First-principles data

When Li₂ZnGeSe₄ in I4̄2m, #121 is calculated with r2SCAN, the unit-cell volume (Z = 2) is 368.1 Å³ and the volume per atom is 23.01 Å³.
When BeSiN₂ in P3m1, #156 is calculated with PBEsol, the unit-cell volume (Z = 1) is 33.67 Å³.
When calcium titanium nitride (CaTiN₂) in I4̄2d, #122 is calculated with LDA, the unit-cell volume is 216.8 Å³ and the number of atoms in the cell is 16.
We ran r2SCAN on gadolinium scandium oxide (GdScO₃) in Pnma, #62 and found that its unit-cell volume is 250.2 Å³ and its number of formula units Z is 4.
We ran PBEsol on α-Zr in P63/mmc and found that its unit-cell volume is 44.97 Å³, its number of atoms in the cell is 2 and its volume per atom is 22.49 Å³.
When palladium lead sulfide (Pd₃Pb₂S₂) in R3̄m, #166 is calculated with PET-MAD-S 1.6 (machine-learned potential), the unit-cell volume (hexagonal axes, Z = 3) is 438.6 Å³ and the volume per atom is 20.88 Å³.
We ran SCAN+rVV10 on Mg₂BN₂Br in C2/c, #15 and found that its unit-cell volume is 363.8 Å³, its number of formula units Z is 4 and its volume per atom is 15.16 Å³.
When kotulskite (PdTe) in P6₃/mmc, #194 is calculated with PET-MAD-S 1.6 (machine-learned potential), the unit-cell volume (4 atoms) is 87.60 Å³.
When intermetallic VPtNi in Imm2, #44 is calculated with PBE, the unit-cell volume is 78.87 Å³ and the number of formula units Z is 2.
When lead tin titanium oxide (Pb₂SnTiO₆) in Fm3̄m, #225 is calculated with PBE, the unit-cell volume is 538.4 Å³, the number of atoms in the cell is 40 and the volume per atom is 13.46 Å³.
When InGaAlP3 in I4mm is calculated with PET-MAD-S 1.6 (machine-learned potential), the unit-cell volume (12 atoms) is 232.6 Å³.
We ran PBE on Cu5Co3 in P-6m2 and found that its unit-cell volume (8 atoms) is 100.9 Å³ and its volume per atom is 12.61 Å³.
When Ti₂Ru₂CN in I4̄m2, #119 is calculated with LDA, the unit-cell volume (Z = 2) is 134.6 Å³ and the volume per atom is 11.21 Å³.
We ran r2SCAN on molybdenum chromium carbide (MoCrC) in P2₁/c, #14 and found that its unit-cell volume is 138.4 Å³ and its number of formula units Z is 4.
When monoclinic EuI₂ is calculated with r2SCAN+rVV10, the unit-cell volume (12 atoms) is 477.8 Å³ and the volume per atom is 39.82 Å³.
We ran PET-OMat-S (machine-learned potential) on CeRuCr in Imma (remark: not the ground state) and found that its unit-cell volume is 206.7 Å³ and its number of atoms in the cell is 12.